Cr(SO4)F (No. 15) by GGA-PBE -> volume of the unit cell 343.0 Å³, number of atoms in the cell 28
In4N2PAs (No. 6) by GGA-PBEsol -> volume of the unit cell 162.0 Å³, number of formula units Z 1, volume per atom 20.25 Å³
Ba2Nb3O8 (No. 12) by r²SCAN -> volume of the unit cell (Z = 2) 405.3 Å³
KBiF4 (No. 11) by r²SCAN -> volume of the unit cell (12 atoms) 182.2 Å³
Cu6Si (No. 166) by r2SCAN+SOC -> volume of the unit cell (hexagonal axes, 21 atoms) 243.1 Å³
L12 Fe3Pt by GGA-PBEsol -> volume of the unit cell 49.42 Å³, number of atoms in the cell 4, volume per atom 12.36 Å³
Ta8Pt2C7 (No. 164) by GGA-PBEsol -> volume of the unit cell (Z = 1) 203.5 Å³
Al3InPAs2Sb (No. 38) by r²SCAN -> volume of the unit cell 322.4 Å³, number of formula units Z 2
In2WO5 (P21/c) by r²SCAN -> volume of the unit cell 446.4 Å³, number of atoms in the cell 32
K2NiH4 (No. 139) by GGA-PBEsol -> volume of the unit cell 234.6 Å³, number of atoms in the cell 14
Ba3CaSe4 (No. 65) by HSE -> volume of the unit cell 543.5 Å³, number of formula units Z 2
Ta4W5 (No. 164) by GGA-PBEsol -> volume of the unit cell 147.8 Å³, number of formula units Z 1, volume per atom 16.42 Å³
MgPdZn (Imma) by SevenNet-l3i5 (machine-learned potential) -> volume of the unit cell 199.9 Å³, number of atoms in the cell 12
B2NAs (No. 156) by PET-OMat-S (machine-learned potential) -> volume of the unit cell (4 atoms) 39.62 Å³, volume per atom 9.905 Å³
WPd3Au (No. 8) by EAM (force field) -> volume of the unit cell (Z = 2) 160.0 Å³
Cu3NiTeSe3 (No. 160) by MACE-MPA-0 (machine-learned potential) -> volume of the unit cell (hexagonal axes, 24 atoms) 539.7 Å³, volume per atom 22.49 Å³